{"formula": "DyFeSn4Zr", "sg": "Cmcm", "xc": "GGA-PBE", "conventional cell volume (Z = 4) [Å³]": 640.9}
{"formula": "MgO5Ta2", "sg": "Cmcm", "xc": "GGA-PBEsol", "conventional cell volume (Z = 4) [Å³]": 450.3}